Computed values

* Ba₃Sb₂S₇ (C2/c): r2SCAN+rVV10 Cv (T = 50 K) 108 J/(mol K), Cv (T = 100 K) 196 J/(mol K), Cv (T = 200 K) 260 J/(mol K), Cv (T = 298 K) 280 J/(mol K), Cv (T = 600 K) 294 J/(mol K), Cv (T = 1000 K) 298 J/(mol K)
* Ca₃Sn₂S₇ (P6₃): r2SCAN+rVV10 Cv (T = 50 K) 71 J/(mol K), Cv (T = 100 K) 163 J/(mol K), Cv (T = 200 K) 247 J/(mol K), Cv (T = 298 K) 274 J/(mol K), Cv (T = 600 K) 293 J/(mol K), Cv (T = 1000 K) 296 J/(mol K)
* CuMg₂(PO₄)₂ (P-1): r2SCAN Cv (T = 50 K) 22 J/(mol K), Cv (T = 100 K) 75 J/(mol K), Cv (T = 200 K) 159 J/(mol K), Cv (T = 298 K) 211 J/(mol K), Cv (T = 600 K) 281 J/(mol K), Cv (T = 1000 K) 307 J/(mol K)
* Mg₂ZnO₃ (Cmc2₁): r2SCAN Cv (T = 50 K) 12.6 J/(mol K), Cv (T = 100 K) 38.4 J/(mol K), Cv (T = 200 K) 84.6 J/(mol K), Cv (T = 298 K) 111.6 J/(mol K), Cv (T = 600 K) 138.0 J/(mol K), Cv (T = 1000 K) 145.2 J/(mol K)
* SrScO(AsO₄) (C2/c): r2SCAN Cv (T = 50 K) 26.4 J/(mol K), Cv (T = 100 K) 68.8 J/(mol K), Cv (T = 200 K) 122.4 J/(mol K), Cv (T = 298 K) 150.4 J/(mol K), Cv (T = 600 K) 183.2 J/(mol K), Cv (T = 1000 K) 192.8 J/(mol K)
* L21 Ni₂HfGa: r2SCAN Cv (T = 50 K) 32.4 J/(mol K), Cv (T = 100 K) 69.6 J/(mol K), Cv (T = 200 K) 90.4 J/(mol K), Cv (T = 298 K) 95.6 J/(mol K), Cv (T = 600 K) 98.8 J/(mol K), Cv (T = 1000 K) 99.2 J/(mol K)
* Hf(AsO₄)F (C2/m): r2SCAN Cv (T = 50 K) 20.3 J/(mol K), Cv (T = 100 K) 56.7 J/(mol K), Cv (T = 200 K) 104.3 J/(mol K), Cv (T = 298 K) 128.8 J/(mol K), Cv (T = 600 K) 158.2 J/(mol K), Cv (T = 1000 K) 168.0 J/(mol K)
* HfGe (Fm-3m): r2SCAN Cv (T = 50 K) 15.4 J/(mol K), Cv (T = 100 K) 32.8 J/(mol K), Cv (T = 200 K) 44.2 J/(mol K), Cv (T = 298 K) 47.2 J/(mol K), Cv (T = 600 K) 49.2 J/(mol K), Cv (T = 1000 K) 49.6 J/(mol K)
* UMoO₅ (Pcca): r2SCAN+U Cv (T = 50 K) 22.4 J/(mol K), Cv (T = 100 K) 62.3 J/(mol K), Cv (T = 200 K) 112.7 J/(mol K), Cv (T = 298 K) 136.5 J/(mol K), Cv (T = 600 K) 161.7 J/(mol K), Cv (T = 1000 K) 169.4 J/(mol K)
* Cu₂InAlS₄ (I-4): r2SCAN Cv (T = 50 K) 52.0 J/(mol K), Cv (T = 100 K) 102.4 J/(mol K), Cv (T = 200 K) 157.6 J/(mol K), Cv (T = 298 K) 177.6 J/(mol K), Cv (T = 600 K) 193.6 J/(mol K), Cv (T = 1000 K) 197.6 J/(mol K)
* CrW2Se2S4 (R3m): r2SCAN+rVV10 Cv (T = 50 K) 36.0 J/(mol K), Cv (T = 100 K) 94.5 J/(mol K), Cv (T = 200 K) 167.4 J/(mol K), Cv (T = 298 K) 195.3 J/(mol K), Cv (T = 600 K) 216.9 J/(mol K), Cv (T = 1000 K) 221.4 J/(mol K)
* YPtP (P-6m2): r2SCAN Cv (T = 50 K) 26.1 J/(mol K), Cv (T = 100 K) 48.6 J/(mol K), Cv (T = 200 K) 64.5 J/(mol K), Cv (T = 298 K) 69.6 J/(mol K), Cv (T = 600 K) 73.5 J/(mol K), Cv (T = 1000 K) 74.4 J/(mol K)
* Sc₂Se₃ (R-3): r2SCAN Cv (T = 50 K) 36.0 J/(mol K), Cv (T = 100 K) 80.5 J/(mol K), Cv (T = 200 K) 110.0 J/(mol K), Cv (T = 298 K) 117.5 J/(mol K), Cv (T = 600 K) 123.0 J/(mol K), Cv (T = 1000 K) 124.0 J/(mol K)
* CsCl-type LaHg: r2SCAN Cv (T = 50 K) 37.6 J/(mol K), Cv (T = 100 K) 46.2 J/(mol K), Cv (T = 200 K) 48.8 J/(mol K), Cv (T = 298 K) 49.4 J/(mol K), Cv (T = 600 K) 49.8 J/(mol K), Cv (T = 1000 K) 49.8 J/(mol K)
* CaTi₂O₄ (Cmcm): r2SCAN+U Cv (T = 50 K) 9.1 J/(mol K), Cv (T = 100 K) 43.4 J/(mol K), Cv (T = 200 K) 104.3 J/(mol K), Cv (T = 298 K) 135.1 J/(mol K), Cv (T = 600 K) 163.1 J/(mol K), Cv (T = 1000 K) 170.1 J/(mol K)
* LaPdSn (P-62m): r2SCAN Cv (T = 50 K) 38.4 J/(mol K), Cv (T = 100 K) 61.8 J/(mol K), Cv (T = 200 K) 71.1 J/(mol K), Cv (T = 298 K) 73.2 J/(mol K), Cv (T = 600 K) 74.4 J/(mol K), Cv (T = 1000 K) 74.7 J/(mol K)
* NaCuSe (P4/nmm): r2SCAN Cv (T = 50 K) 31.5 J/(mol K), Cv (T = 100 K) 56.4 J/(mol K), Cv (T = 200 K) 69.3 J/(mol K), Cv (T = 298 K) 72.3 J/(mol K), Cv (T = 600 K) 74.1 J/(mol K), Cv (T = 1000 K) 74.7 J/(mol K)
* FeInF₆ (P-31c): r2SCAN+U Cv (T = 50 K) 32.8 J/(mol K), Cv (T = 100 K) 81.6 J/(mol K), Cv (T = 200 K) 140.8 J/(mol K), Cv (T = 298 K) 167.2 J/(mol K), Cv (T = 600 K) 190.4 J/(mol K), Cv (T = 1000 K) 196.0 J/(mol K)
* Cu₂RhF₆ (Pnnm): r2SCAN Cv (T = 50 K) 43.2 J/(mol K), Cv (T = 100 K) 99.9 J/(mol K), Cv (T = 200 K) 165.6 J/(mol K), Cv (T = 298 K) 192.6 J/(mol K), Cv (T = 600 K) 216.0 J/(mol K), Cv (T = 1000 K) 221.4 J/(mol K)
* Cs2S2O3·H2O (C2/m): r2SCAN Cv (T = 50 K) 74 J/(mol K), Cv (T = 100 K) 111 J/(mol K), Cv (T = 200 K) 149 J/(mol K), Cv (T = 298 K) 173 J/(mol K), Cv (T = 600 K) 208 J/(mol K), Cv (T = 1000 K) 224 J/(mol K)
* AcSI (R-3m): r2SCAN+rVV10 Cv (T = 50 K) 36.3 J/(mol K), Cv (T = 100 K) 55.8 J/(mol K), Cv (T = 200 K) 68.4 J/(mol K), Cv (T = 298 K) 71.7 J/(mol K), Cv (T = 600 K) 74.1 J/(mol K), Cv (T = 1000 K) 74.4 J/(mol K)
* Sr₅V₃O₁₂Br (P6₃/m): r2SCAN Cv (T = 50 K) 109 J/(mol K), Cv (T = 100 K) 229 J/(mol K), Cv (T = 200 K) 349 J/(mol K), Cv (T = 298 K) 410 J/(mol K), Cv (T = 600 K) 483 J/(mol K), Cv (T = 1000 K) 508 J/(mol K)
* BiGaTe (Pm): r2SCAN+rVV10 Cv (T = 50 K) 37.5 J/(mol K), Cv (T = 100 K) 58.5 J/(mol K), Cv (T = 200 K) 69.9 J/(mol K), Cv (T = 298 K) 72.6 J/(mol K), Cv (T = 600 K) 74.1 J/(mol K), Cv (T = 1000 K) 74.7 J/(mol K)
* ZnAl₄As₄Se (R3m): r2SCAN Cv (T = 50 K) 56 J/(mol K), Cv (T = 100 K) 125 J/(mol K), Cv (T = 200 K) 197 J/(mol K), Cv (T = 298 K) 223 J/(mol K), Cv (T = 600 K) 242 J/(mol K), Cv (T = 1000 K) 247 J/(mol K)